| Compound | Space group | Case | Functional | Result |
|---|---|---|---|---|
| monoclinic Na2MgHfO4 | P2/m | - | r2SCAN | average QTAIM charge of Na 0.86 e; average QTAIM charge of Mg 1.75 e; average QTAIM charge of Hf 2.62 e; average QTAIM charge of O -1.52 e |
| LiTiV2O6 | P1 | - | r2SCAN+U | m_h at 7° to [001] 3.9 m₀; hole mass 21° off the (010) normal 6.5 m₀; hole effective mass m_h* at 5° from the (100) normal 11 m₀ |
| beta-trisilicon tetranitride | - | interstitial H atom complexed with a Si antisite on the N site (H_{i}–Si_{N}) | HSE06 | metastable charge-state transition level (+1/+2) referenced to the VBM 2.17 eV; metastable charge-state transition level (+1/+2) under the CBM 3.60 eV; metastable charge-state transition level (0/+1) referenced to the VBM 1.38 eV; metastable charge-state transition level (0/+1) under the CBM 4.40 eV; metastable charge-state transition level (−1/0) referenced to the VBM 4.98 eV; metastable charge-state transition level (−1/0) under the CBM 0.80 eV |
| tetragonal AgGaGeSe4 | I-4 | - | r2SCAN | n_o 2.684; refractive index for light polarized along the c axis 2.707 |